First-principles data

Calculations on Pd2SbO6 in P42/mnm with r²SCAN yield a main component V<sub>zz</sub> of the EFG tensor at Sb of 5.07 ×10²¹ V/m², a Sb quadrupolar asymmetry parameter η<sub>Q</sub> of 0.78, a Sb quadrupolar coupling constant C<sub>Q</sub> (absolute value) of 66.6 MHz and a highest NQR transition frequency for Sb of 18.3 MHz.
With r²SCAN, we obtain for MgZr<sub>4</sub>Pd<sub>5</sub> in P4/mmm, tetragonal a main component V<sub>zz</sub> of the EFG tensor at Mg of -0.13 ×10²¹ V/m², a Mg quadrupolar asymmetry parameter η<sub>Q</sub> of 0.00, a Mg quadrupolar coupling constant C<sub>Q</sub> (absolute value) of 0.616 MHz and a highest NQR transition frequency for Mg of 0.185 MHz.